Crystal & Space group & Functional & Remark & Result \\
\hline
AuP & Imma & r²SCAN + spin-orbit coupling & The undoped crystal's own electrons and holes change the coefficient by 10 μV/K or more up to 10¹⁸ per cm³ at 600 K and up to 10¹⁹ at 900 K, and the second set's often at heavier doping and lower temperature too. Those values hang on the gap, and on giving electrons and holes the same relaxation time. r2SCAN usually makes a gap too narrow. HSE06 gives these bands a gap of 1.19 eV & undoped Seebeck coefficient (a, 600 K) -85 μV/K; undoped Seebeck coefficient (a, 900 K) -59 μV/K; undoped Seebeck coefficient (b, 600 K) -561 μV/K; undoped Seebeck coefficient (b, 900 K) -387 μV/K; undoped Seebeck coefficient (c, 600 K) -326 μV/K; undoped Seebeck coefficient (c, 900 K) -236 μV/K \\
rhombohedral PbSnTe2 & R-3m & r²SCAN + spin-orbit coupling & The undoped crystal's own electrons and holes change the coefficient by 10 μV/K or more up to 10¹⁸ per cm³ at 300 K, up to 10¹⁹ at 600 K and up to 10²⁰ at 900 K, and the second set's often at heavier doping and lower temperature too. Those values hang on the gap, and on giving electrons and holes the same relaxation time. r2SCAN usually makes a gap too narrow. HSE06 gives these bands a gap of 0.06 eV & undoped Seebeck coefficient (a, 300 K) 14 μV/K; undoped Seebeck coefficient (a, 600 K) 32 μV/K; undoped Seebeck coefficient (a, 900 K) 35 μV/K; undoped Seebeck coefficient (c, 300 K) 14 μV/K; undoped Seebeck coefficient (c, 600 K) 38 μV/K; undoped Seebeck coefficient (c, 900 K) 42 μV/K \\
half-Heusler ScNiBi & - & r²SCAN + spin-orbit coupling & The undoped crystal's own electrons and holes change the coefficient by 10 μV/K or more up to 10¹⁸ per cm³ at 300 K, up to 10²⁰ at 600 K and up to 10²⁰ at 900 K, and the second set's often at heavier doping and lower temperature too. Those values, of which some even have their sign reversed, hang on the gap, and on giving electrons and holes the same relaxation time. HSE06 gives these bands a gap of 0.18 eV & undoped Seebeck coefficient (300 K) 55 μV/K; undoped Seebeck coefficient (600 K) 9 μV/K; undoped Seebeck coefficient (900 K) -4 μV/K \\
Na2AuAs & Cmcm & HSE06 + spin-orbit coupling & - & undoped Seebeck coefficient (a, 600 K) -415 μV/K; undoped Seebeck coefficient (a, 900 K) -305 μV/K; undoped Seebeck coefficient (b, 600 K) -268 μV/K; undoped Seebeck coefficient (b, 900 K) -201 μV/K; undoped Seebeck coefficient (c, 600 K) -178 μV/K; undoped Seebeck coefficient (c, 900 K) -158 μV/K \\
orthorhombic CuInTiS4 & Imma & r²SCAN + spin-orbit coupling & The undoped crystal's own electrons and holes change the coefficient by 10 μV/K or more up to 10¹⁹ per cm³ at 300 K, up to 10²⁰ at 600 K and up to 10²¹ at 900 K, and the second set's often at heavier doping and lower temperature too. Those values hang on the gap, and on giving electrons and holes the same relaxation time. r2SCAN can close a real gap. HSE06 gives these bands a gap of 0.58 eV & undoped Seebeck coefficient (a, 300 K) 45 μV/K; undoped Seebeck coefficient (a, 600 K) 7 μV/K; undoped Seebeck coefficient (a, 900 K) -9 μV/K; undoped Seebeck coefficient (b, 300 K) -123 μV/K; undoped Seebeck coefficient (b, 600 K) -42 μV/K; undoped Seebeck coefficient (b, 900 K) 7 μV/K \\
monoclinic RbAuBr3 & C2/m & r²SCAN + spin-orbit coupling & The undoped crystal's own electrons and holes change the coefficient by 10 μV/K or more up to 10¹⁹ per cm³ at 600 K and up to 10²⁰ at 900 K, and the second set's often at heavier doping and lower temperature too. Those values, of which some even have their sign reversed, hang on the gap, and on giving electrons and holes the same relaxation time. r2SCAN usually makes a gap too narrow. HSE06 gives these bands a gap of 0.76 eV & undoped Seebeck coefficient (best conducting, 300 K) -494 μV/K; undoped Seebeck coefficient (best conducting, 600 K) -224 μV/K; undoped Seebeck coefficient (best conducting, 900 K) -146 μV/K; undoped Seebeck coefficient (second, 300 K) 145 μV/K; undoped Seebeck coefficient (second, 600 K) 42 μV/K; undoped Seebeck coefficient (second, 900 K) 6 μV/K \\
CdGeAsP & I212121 & r²SCAN + spin-orbit coupling & The undoped crystal's own electrons and holes change the coefficient by 10 μV/K or more up to 10¹⁸ per cm³ at 900 K, and the second set's often at heavier doping and lower temperature too. Those values hang on the gap, and on giving electrons and holes the same relaxation time. r2SCAN usually makes a gap too narrow. HSE06 gives these bands a gap of 1.07 eV & undoped Seebeck coefficient (600 K) -379 μV/K; undoped Seebeck coefficient (900 K) -254 μV/K \\
monoclinic LuBiO4 & P2_1/c & r²SCAN + spin-orbit coupling & The undoped crystal's own electrons and holes change the coefficient by 10 μV/K or more up to 10¹⁹ per cm³ at 900 K, and the second set's often at heavier doping and lower temperature too. Those values, of which some even have their sign reversed, hang on the gap, and on giving electrons and holes the same relaxation time. r2SCAN usually makes a gap too narrow. HSE06 gives these bands a gap of 2.15 eV; The holes are so heavy that they may hop rather than move in bands, which the calculation assumes & undoped Seebeck coefficient (900 K) -580 μV/K \\
rhombohedral ordered Ba0.5Ca0.5Te & R-3m & r²SCAN + spin-orbit coupling & - & undoped Seebeck coefficient (a, 900 K) -272 μV/K; undoped Seebeck coefficient (c, 900 K) -258 μV/K \\
monoclinic Y2SnTe4 & C2/m & HSE06 + spin-orbit coupling & - & undoped Seebeck coefficient (600 K) -228 μV/K; undoped Seebeck coefficient (900 K) -164 μV/K \\
tetragonal BaPt2S3 & P4_12_12 & r²SCAN + spin-orbit coupling & The undoped crystal's own electrons and holes change the coefficient by 10 μV/K or more up to 10¹⁸ per cm³ at 900 K, and the second set's often at heavier doping and lower temperature too. Those values hang on the gap, and on giving electrons and holes the same relaxation time. r2SCAN usually makes a gap too narrow & undoped Seebeck coefficient (c, 600 K) -766 μV/K; undoped Seebeck coefficient (c, 900 K) -638 μV/K \\
tetragonal CuAlSnSe4 & I-4 & HSE06 + spin-orbit coupling & - & undoped Seebeck coefficient (a, 900 K) -530 μV/K; undoped Seebeck coefficient (c, 900 K) -154 μV/K \\